Computed values

r²SCAN predicts that Cd2Nb2O7 in #46 has a vibrational entropy (50 K) of 30 J/(mol K), a vibrational entropy (100 K) of 86 J/(mol K), a vibrational entropy (200 K) of 188 J/(mol K), a vibrational entropy (298 K) of 268 J/(mol K), a vibrational entropy (600 K) of 438 J/(mol K) and a vibrational entropy (1000 K) of 572 J/(mol K).
r2SCAN+rVV10 predicts that Sn5S6 in #12 has a vibrational entropy (50 K) of 66 J/(mol K), a vibrational entropy (100 K) of 177 J/(mol K), a vibrational entropy (200 K) of 338 J/(mol K), a vibrational entropy (298 K) of 441 J/(mol K), a vibrational entropy (600 K) of 629 J/(mol K) and a vibrational entropy (1000 K) of 769 J/(mol K).
r²SCAN predicts that Sr3ScIrO6 in #167 has a vibrational entropy (50 K) of 14 J/(mol K), a vibrational entropy (100 K) of 62 J/(mol K), a vibrational entropy (200 K) of 162 J/(mol K), a vibrational entropy (298 K) of 244 J/(mol K), a vibrational entropy (600 K) of 415 J/(mol K) and a vibrational entropy (1000 K) of 550 J/(mol K).
r²SCAN gives BaNbSbO6 in #163 a vibrational entropy (50 K) of 23.4 J/(mol K), a vibrational entropy (100 K) of 62.1 J/(mol K), a vibrational entropy (200 K) of 135.0 J/(mol K), a vibrational entropy (298 K) of 197.1 J/(mol K), a vibrational entropy (600 K) of 331.2 J/(mol K) and a vibrational entropy (1000 K) of 440.1 J/(mol K).
r2SCAN+U predicts that ErFeO3 in Pnma has a vibrational entropy (50 K) of 7.0 J/(mol K), a vibrational entropy (100 K) of 25.0 J/(mol K), a vibrational entropy (200 K) of 66.0 J/(mol K), a vibrational entropy (298 K) of 101.5 J/(mol K), a vibrational entropy (600 K) of 178.0 J/(mol K) and a vibrational entropy (1000 K) of 239.0 J/(mol K).
r²SCAN gives CaZrRuO6 in #163 a vibrational entropy (50 K) of 17.1 J/(mol K), a vibrational entropy (100 K) of 51.3 J/(mol K), a vibrational entropy (200 K) of 125.1 J/(mol K), a vibrational entropy (298 K) of 188.1 J/(mol K), a vibrational entropy (600 K) of 324.9 J/(mol K) and a vibrational entropy (1000 K) of 434.7 J/(mol K).
r²SCAN predicts that LaIr2As2 in #129 has a vibrational entropy (50 K) of 22.0 J/(mol K), a vibrational entropy (100 K) of 68.5 J/(mol K), a vibrational entropy (200 K) of 139.0 J/(mol K), a vibrational entropy (298 K) of 185.5 J/(mol K), a vibrational entropy (600 K) of 270.5 J/(mol K) and a vibrational entropy (1000 K) of 333.5 J/(mol K).
r²SCAN gives La3O3S in #148 a vibrational entropy (50 K) of 15.4 J/(mol K), a vibrational entropy (100 K) of 56.0 J/(mol K), a vibrational entropy (200 K) of 133.7 J/(mol K), a vibrational entropy (298 K) of 191.8 J/(mol K), a vibrational entropy (600 K) of 306.6 J/(mol K) and a vibrational entropy (1000 K) of 394.1 J/(mol K).
r2SCAN+rVV10 gives GeSb4S7 in P21/m a vibrational entropy (50 K) of 65 J/(mol K), a vibrational entropy (100 K) of 162 J/(mol K), a vibrational entropy (200 K) of 319 J/(mol K), a vibrational entropy (298 K) of 426 J/(mol K), a vibrational entropy (600 K) of 628 J/(mol K) and a vibrational entropy (1000 K) of 779 J/(mol K).
r²SCAN gives BiCu2F6 in #12 a vibrational entropy (50 K) of 36.9 J/(mol K), a vibrational entropy (100 K) of 100.8 J/(mol K), a vibrational entropy (200 K) of 208.8 J/(mol K), a vibrational entropy (298 K) of 287.1 J/(mol K), a vibrational entropy (600 K) of 435.6 J/(mol K) and a vibrational entropy (1000 K) of 548.1 J/(mol K).
r²SCAN predicts that IrAs3 in #204 has a vibrational entropy (50 K) of 6.8 J/(mol K), a vibrational entropy (100 K) of 30.8 J/(mol K), a vibrational entropy (200 K) of 79.2 J/(mol K), a vibrational entropy (298 K) of 114.4 J/(mol K), a vibrational entropy (600 K) of 180.8 J/(mol K) and a vibrational entropy (1000 K) of 231.2 J/(mol K).
r2SCAN+rVV10 predicts that Nb3SeBr7 in #156 has a vibrational entropy (50 K) of 46 J/(mol K), a vibrational entropy (100 K) of 140 J/(mol K), a vibrational entropy (200 K) of 289 J/(mol K), a vibrational entropy (298 K) of 389 J/(mol K), a vibrational entropy (600 K) of 575 J/(mol K) and a vibrational entropy (1000 K) of 715 J/(mol K).
r²SCAN gives monoclinic Cu2O(SeO3) a vibrational entropy (50 K) of 11.9 J/(mol K), a vibrational entropy (100 K) of 40.6 J/(mol K), a vibrational entropy (200 K) of 98.7 J/(mol K), a vibrational entropy (298 K) of 147.0 J/(mol K), a vibrational entropy (600 K) of 252.0 J/(mol K) and a vibrational entropy (1000 K) of 337.4 J/(mol K).
r²SCAN predicts that double perovskite Ca2ScTaO6 has a vibrational entropy (50 K) of 9 J/(mol K), a vibrational entropy (100 K) of 43 J/(mol K), a vibrational entropy (200 K) of 125 J/(mol K), a vibrational entropy (298 K) of 196 J/(mol K), a vibrational entropy (600 K) of 348 J/(mol K) and a vibrational entropy (1000 K) of 470 J/(mol K).
r2SCAN+rVV10 predicts that BaO in #194 has a vibrational entropy (50 K) of 9.4 J/(mol K), a vibrational entropy (100 K) of 25.6 J/(mol K), a vibrational entropy (200 K) of 51.2 J/(mol K), a vibrational entropy (298 K) of 69.0 J/(mol K), a vibrational entropy (600 K) of 102.4 J/(mol K) and a vibrational entropy (1000 K) of 127.6 J/(mol K). In the lab, BaO (Fm-3m) shows a standard entropy of 70.42 J/(mol K) (298 K).
r²SCAN gives YAuIn in #189 a vibrational entropy (50 K) of 20.4 J/(mol K), a vibrational entropy (100 K) of 54.9 J/(mol K), a vibrational entropy (200 K) of 101.1 J/(mol K), a vibrational entropy (298 K) of 129.9 J/(mol K), a vibrational entropy (600 K) of 181.5 J/(mol K) and a vibrational entropy (1000 K) of 219.3 J/(mol K).